crystal & symmetry & case & theory & remark & result & experiment \\
\hline
Ba$_2$Ca(PO$_4$)$_2$ & C2/m, No. 12 & - & r2SCAN & - & electron mass (at 9° from c) 0.65 m_e; electron mass (along b) 0.67 m_e; electron mass (at 9° from the normal to the bc plane) 0.85 m_e & - \\
Ni$_3$(SeO$_3$)$_3$·H$_2$O & P$\bar{1}$, No. 2 & - & r²SCAN+U & - & elastic constant (C45) -2.3 GPa; elastic constant (C46) -3.7 GPa; elastic constant (C56) -2.7 GPa & - \\
amorphous Si2N2O & - & Mn on Si's site & HSE06 & this method missed its lab check in oxides; a learned potential made the glass & standard deviation over sites of the vertical level above valence band (charge +1 to 0) 0.22 eV; standard deviation over sites of the vertical level above valence band (charge 0 to -1) 0.44 eV; standard deviation over sites of the vertical level above valence band (charge -1 to 0) 0.38 eV; standard deviation over sites of the vertical level above valence band (charge -1 to -2) 0.52 eV; standard deviation over sites of the vertical level above valence band (charge -2 to -1) 0.32 eV & - \\
NaTl2UCl6 & #12 & - & r²SCAN+U shifted to the HSE06 gap & - & computed onset above band gap 0.57 eV; onset of direct absorption at 10 per μm 5.67 eV; direct absorption at 589 nm 0.00 per μm; efficiency of an ideal solar cell 0.5 μm thick by direct absorption 8.2 % & - \\
SrSc7Hf8N16 & R-3m & - & r2SCAN & - & magnetic moment 0.00 μB/atom & - \\
potassium strontium indium arsenide K$_2$SrInAs$_2$ & Pmc2$_1$, No. 26 & - & r²SCAN+rVV10 & - & quadrupole coupling size (In) 75.8 MHz; highest NQR line (In) 11.8 MHz & - \\
calcium gallogermanate (Ca$_3$Ga$_2$Ge$_4$O$_{14}$) & C2, No. 5 & mobile electrons & HSE06 + spin-orbit coupling & - & Seebeck coefficient at 600 K (doping 1e+18 per cm³) -461 μV/K; Seebeck coefficient at 600 K (doping 1e+19 per cm³) -267 μV/K; Seebeck coefficient at 600 K (doping 1e+20 per cm³) -102 μV/K & - \\
intermetallic Ba$_2$AgBi & Fm$\bar{3}$m, No. 225 & - & HSE06 + spin-orbit coupling & - & undoped Seebeck coefficient with scattering by density of states (300 K) -101 μV/K; undoped Seebeck coefficient with scattering by density of states (600 K) -62 μV/K; undoped Seebeck coefficient with scattering by density of states (900 K) -49 μV/K & - \\
YHI$_2$ & R3m, No. 160 & - & r²SCAN+rVV10 & - & electron density of states mass 4.0 m_e; effective density of conduction states at 300 K 2e+20 per cm³; distance to the next conduction band 0.50 eV; hole mass 1.1 m_e; hole density of states mass 1.8 m_e; effective density of valence states at 300 K 6.1e+19 per cm³ & - \\
full-Heusler Ru$_2$ZrSn & - & - & r2SCAN & - & volume 16.6 Å³/atom & - \\
Ni9GaSb2 & P4/mmm & - & r2SCAN & - & states at the Fermi level per eV per atom of its element (Ni 3d) 0.41; states at the Fermi level per eV per atom of its element (Ga 4s) 0.005; states at the Fermi level per eV per atom of its element (Ga 4p) 0.094; states at the Fermi level per eV per atom of its element (Sb 5s) 0.007; states at the Fermi level per eV per atom of its element (Sb 5p) 0.25 & - \\
P41212 TeO2(100) on Fm-3m Cu(111) & - & - & r²SCAN+rVV10 & this method missed its lab check & static permittivity of the film along the normal 21.3 & - \\
Sr2CuGe2 & C2/m & - & r2SCAN & - & shear modulus 29.6 GPa; Young's modulus 73.6 GPa; Poisson ratio 0.24; density 5.03 g/cm³; hydrostatic bulk modulus 47.0 GPa; universal anisotropy index 0.47 & - \\
intermetallic ScMg$_2$Au$_6$ & C2/c, No. 15 & - & r2SCAN & - & formation energy -0.55 eV/atom & - \\
Cu(PF$_6$)F & Imma, No. 74 & - & r2SCAN & - & vibrational free energy (50 K) 71 meV/atom; vibrational free energy (100 K) 68 meV/atom; vibrational free energy (200 K) 56 meV/atom; vibrational free energy (298 K) 38 meV/atom; vibrational free energy (600 K) -55 meV/atom; vibrational free energy (1000 K) -231 meV/atom & - \\
La2PdPt4Ga3 & P-4m2 & - & r2SCAN & - & states at the Fermi level 0.39 per eV per atom & - \\
K2PbHfTe4 & #10 & - & DD-PBE0 & - & computed smallest direct gap 1.001 eV & - \\
IrTe$_6$Br$_3$ & R$\bar{3}$c, No. 167 & at 300 K & r²SCAN+rVV10 & - & frequency below which heat is carried in 100 nm grains (50%) 47 cm-1; frequency below which heat is carried in 100 nm grains (90%) 106 cm-1 & - \\
ordered LaInSe$_{0.5}$S$_{2.5}$ & Cm, No. 8 & - & r²SCAN+D3(BJ) & - & electron effective mass 0.24 m_e & - \\
lanthanum zinc silicide LaZnSi & P$\bar{6}$m2, No. 187 & - & PBEsol & - & volume 21.8 Å³/atom & - \\
Cs$_2$SeCl$_4$ & I4/mmm, No. 139 & - & r²SCAN+rVV10 & - & electron effective mass 1.00 m_e & - \\
silver antimonate (AgSbO$_3$) & C2/m, No. 12 & - & r2SCAN & - & shear modulus (Hill average) 24.43 GPa; Young's modulus (Hill average) 67.84 GPa; Poisson's ratio (Hill average) 0.388; longitudinal speed of sound in a polycrystal 4.527 km/s; transverse speed of sound in a polycrystal 1.935 km/s & - \\
potassium lead chloride K$_2$PbCl$_8$ & C2/m, No. 12 & - & r²SCAN+rVV10 & - & energy above hull 64 meV/atom; cohesive energy 2.69 eV/atom; density 2.67 g/cm³; formation energy with spin-orbit coupling -1.261 eV/atom & - \\
Pb$_3$P$_2$Se$_6$ & P$\bar{3}$, No. 147 & +2% uniaxial strain along [1-100], other dimensions held & r2SCAN & - & electron effective mass 0.44 m_e & - \\
Li3CuTe2 & Ibam & - & r2SCAN & - & hole mass (along a) 0.61 m_e; hole mass (along c) 0.84 m_e; hole mass (along b) 1.0 m_e & - \\
ordered RbAuTe$_{0.5}$Se$_{0.5}$ & Amm2, No. 38 & - & r²SCAN+rVV10 shifted to the HSE06 gap & - & refractive index at long wavelengths 2.26; electronic permittivity 5.12; refractive index at 589 nm 2.42; birefringence at long wavelengths 0.422; birefringence at 589 nm 0.520; onset of direct absorption at 1 per μm 3.08 eV & - \\
ordered Mg$_{0.5}$Zn$_{0.5}$Se$_{0.5}$S$_{0.5}$ & P3m1, No. 156 & holes & HSE06 + spin-orbit coupling & - & Seebeck coefficient at 900 K (doping 1e+18 per cm³) 654 μV/K; Seebeck coefficient at 900 K (doping 1e+19 per cm³) 456 μV/K; Seebeck coefficient at 900 K (doping 1e+20 per cm³) 267 μV/K; Seebeck coefficient at 900 K (doping 1e+21 per cm³) 120 μV/K & - \\
BaMgGa & P-62m & - & r2SCAN & - & resistivity times mean free path along worst axis 80.2 ×10⁻¹⁶ Ω m² & - \\
intermetallic Ni$_2$Zn & P$\bar{3}$m1, No. 164 & - & r2SCAN & - & permittivity at 633 nm (ε1) -8.5; permittivity at 633 nm (ε2) 20 & - \\
Ti2TaRe2Au2 & I4/mmm & - & r2SCAN & - & bulk modulus 221 GPa & - \\
bismuth aluminum oxide BiAlO$_3$ & Pna2$_1$, No. 33 & - & r2SCAN & - & density 6.28 g/cm³; energy above competing phases 103 meV/atom; cohesive energy 5.08 eV/atom & BiAlO3 (perovskite, R3c): density = 8.201 g/cm³ (from unit-cell volume) \\
AcPd2Tl & Pmma & - & r2SCAN & - & computed band gap 0.00 eV & - \\